[PBEsol+DMFT] gamma-TiAl, +3% shear deformation between [110] and [001]: γ = 5.798 mJ/(mol K²)
[PBEsol+DMFT] tetragonal Mn5B2Ga (I4/mcm), using the Mn5B2Si cell parameters: γ = 78.672 mJ/(mol K²)
[PBEsol+DMFT] tetragonal LaMn2Al2C (P4/mmm) (remark: doubtful: the result may owe much to the strain of another method's geometry): γ = 43.392 mJ/(mol K²)
[PBEsol+DMFT] cubic AlRuPdIn (F-43m): γ = 4.020 mJ/(mol K²)
[PBEsol+DMFT] trigonal TiMo2SiC4 (P3m1): γ = 4.648 mJ/(mol K²)
[PBEsol+DMFT] tetragonal Y2NiZn (P4/mmm): γ = 5.564 mJ/(mol K²)
[PBEsol+DMFT] hexagonal V4GeSiN2 (P-6m2), (11-20)-oriented surface, film 4.4 angstroms in thickness: γ = 27.312 mJ/(mol K²)
[PBEsol+DMFT] tetragonal SrAgPdGe2 (I-4m2): γ = 5.130 mJ/(mol K²)
[PBEsol+DMFT] HfMoVN3 (Imm2): γ = 11.934 mJ/(mol K²)
[PBEsol+DMFT] cubic NbO (Pm-3m), [111] axis strained by +1.5%, remaining dimensions unchanged: γ = 2.642 mJ/(mol K²); vs measured: unstrained NbO (ordered defect NaCl, Pm-3m): Sommerfeld coefficient = 2.48 mJ/(mol K²)
[PBEsol+DMFT] RhSbTe (Pmn21): γ = 1.137 mJ/(mol K²)
[PBEsol+DMFT] WRuB4 (P-6m2), (11-20) surface, 4.4 Å film: γ = 7.194 mJ/(mol K²)
[PBEsol+DMFT] tetragonal Ti2VBi (P4/mmm): γ = 11.304 mJ/(mol K²)
[PBEsol+DMFT] tetragonal CaFe2SiP (I4mm): γ = 13.395 mJ/(mol K²)
[PBEsol+DMFT] tetragonal TiVGe (P4/nmm): γ = 5.412 mJ/(mol K²)
[PBEsol+DMFT] tetragonal CaLaRu2Sn2 (P4mm): γ = 9.438 mJ/(mol K²)
[PBEsol+DMFT] orthorhombic NiGe (Pnma): γ = 1.380 mJ/(mol K²)
[PBEsol+DMFT] orthorhombic Rh4Co2Al3Pt3 (Cmmm), (2,2) superlattice: γ = 77.39 mJ/(mol K²)
[PBEsol+DMFT] Hf5Mn4Cu (P4/mmm), +1.2% uniaxial strain along [110]: γ = 43.52 mJ/(mol K²)
[PBEsol+DMFT] orthorhombic VFeIrNi (Pmmm), -1% (001) biaxial strain: γ = 14.216 mJ/(mol K²)
[PBEsol+DMFT] cubic V3Al (Pm-3n): γ = 31.336 mJ/(mol K²)
[PBEsol+DMFT] orthorhombic MoCr2Ge (Ama2), -3% (010) biaxial strain: γ = 7.876 mJ/(mol K²)
[PBEsol+DMFT] tetragonal HfNbAu (P4/nmm), (100)-oriented surface, film 8.5 angstroms in thickness: γ = 7.989 mJ/(mol K²)
[PBEsol+DMFT] rhombohedral RuAg4 (R-3m), using the RuPt4 cell parameters: γ = 14.255 mJ/(mol K²)